DFT results

r²SCAN+D3 gives a-Se₅₅Ge₃₄Sb₁₁ (remark: a learned potential made the glass) a calculated band gap excluding tail states of 1.483 eV.

r²SCAN+U+rVV10 shifted to the HSE06 gap predicts that CdCl₉Cs₃Mn₂ (No. 164) has an E_onset (direct absorption, α = 1/μm) of 4.43 eV, a calculated energy difference ΔE (absorption onset minus band gap) of 0.33 eV, an E_onset (direct absorption, α = 10/μm) of 5.13 eV, a direct absorption coefficient at 589 nm of 0.00 per μm and a photovoltaic efficiency limit of a 0.5 μm film from direct optical transitions of 0.0 %.